{"formula": "SnO", "sg": "Pca21", "xc": "r2SCAN+rVV10 and r2SCAN", "centre of the most intense infrared absorption band [cm-1]": 441, "integrated IR intensity (strongest peak) [km/mol]": 459, "total integrated IR intensity [km/mol]": 1716, "ω_LO,max [cm-1]": 607}
{"formula": "CsAsOF4", "sg": "P21/c", "xc": "r²SCAN", "centre of the most intense infrared absorption band [cm-1]": 611, "integrated IR intensity (strongest peak) [km/mol]": 257, "total integrated IR intensity [km/mol]": 1608, "ω_LO,max [cm-1]": 733}
{"formula": "Gd4O12Zr3", "sg": "P1, #1", "xc": "r2SCAN and HSE06", "centre of the most intense infrared absorption band [cm-1]": 348, "integrated IR intensity (strongest peak) [km/mol]": 2909, "total integrated IR intensity [km/mol]": 19907, "ω_LO,max [cm-1]": 708}
{"formula": "AsRuSb", "sg": "Pmn21, #31", "xc": "r²SCAN", "centre of the most intense infrared absorption band [cm-1]": 197, "integrated IR intensity (strongest peak) [km/mol]": 635, "total integrated IR intensity [km/mol]": 1725, "ω_LO,max [cm-1]": 298}
{"formula": "P2Se6Ti", "sg": "R3, #146", "xc": "r2SCAN+rVV10 and r2SCAN", "centre of the most intense infrared absorption band [cm-1]": 246, "integrated IR intensity (strongest peak) [km/mol]": 1470, "total integrated IR intensity [km/mol]": 3139, "ω_LO,max [cm-1]": 514}
{"formula": "AsBa4OSb", "sg": "Cmcm, #63", "xc": "r2SCAN+rVV10 and r2SCAN", "centre of the most intense infrared absorption band [cm-1]": 234, "integrated IR intensity (strongest peak) [km/mol]": 701, "total integrated IR intensity [km/mol]": 3287, "ω_LO,max [cm-1]": 278}
{"formula": "FNbO2", "sg": "Cc, #9", "xc": "r²SCAN", "centre of the most intense infrared absorption band [cm-1]": 572, "integrated IR intensity (strongest peak) [km/mol]": 2300, "total integrated IR intensity [km/mol]": 8765, "ω_LO,max [cm-1]": 1030}
{"formula": "Bi2MnNiO6", "sg": "P21/c, #14", "xc": "r2SCAN+U and HSE06", "centre of the most intense infrared absorption band [cm-1]": 411, "integrated IR intensity (strongest peak) [km/mol]": 1339, "total integrated IR intensity [km/mol]": 11193, "ω_LO,max [cm-1]": 628}
{"formula": "Sr3GeSe4", "sg": "Pmm2", "xc": "r2SCAN+rVV10 and r2SCAN", "centre of the most intense infrared absorption band [cm-1]": 30, "integrated IR intensity (strongest peak) [km/mol]": 481, "total integrated IR intensity [km/mol]": 2118, "ω_LO,max [cm-1]": 209}
{"formula": "P-Cu2S4W", "xc": "r2SCAN+rVV10 and r2SCAN", "centre of the most intense infrared absorption band [cm-1]": 445, "integrated IR intensity (strongest peak) [km/mol]": 414, "total integrated IR intensity [km/mol]": 500, "ω_LO,max [cm-1]": 456}
{"formula": "La3MgAlS7", "sg": "P63", "xc": "r²SCAN", "centre of the most intense infrared absorption band [cm-1]": 246, "integrated IR intensity (strongest peak) [km/mol]": 1210, "total integrated IR intensity [km/mol]": 6412, "ω_LO,max [cm-1]": 492}
{"formula": "monoclinic O2Zr", "xc": "r²SCAN", "centre of the most intense infrared absorption band [cm-1]": 310, "integrated IR intensity (strongest peak) [km/mol]": 813, "total integrated IR intensity [km/mol]": 3783, "ω_LO,max [cm-1]": 806, "measured": "O2Zr (fluorite, Fm-3m): zone-centre LO phonon = 680 cm⁻¹"}
{"formula": "GeSiSn2", "sg": "I-42d, #122", "xc": "r²SCAN", "centre of the most intense infrared absorption band [cm-1]": 343, "integrated IR intensity (strongest peak) [km/mol]": 90.0, "total integrated IR intensity [km/mol]": 204, "ω_LO,max [cm-1]": 344}
{"formula": "InS", "sg": "R3m, #160", "xc": "r2SCAN+rVV10 and r2SCAN", "centre of the most intense infrared absorption band [cm-1]": 256, "integrated IR intensity (strongest peak) [km/mol]": 414, "total integrated IR intensity [km/mol]": 521, "ω_LO,max [cm-1]": 316}
{"formula": "RbCaBr3", "sg": "Pnma", "xc": "r2SCAN+rVV10 and r2SCAN", "centre of the most intense infrared absorption band [cm-1]": 196, "integrated IR intensity (strongest peak) [km/mol]": 176, "total integrated IR intensity [km/mol]": 648, "ω_LO,max [cm-1]": 249}
{"formula": "VO3", "sg": "C2/m", "xc": "r2SCAN+rVV10 and HSE06", "centre of the most intense infrared absorption band [cm-1]": 486, "integrated IR intensity (strongest peak) [km/mol]": 1776, "total integrated IR intensity [km/mol]": 4815, "ω_LO,max [cm-1]": 1137}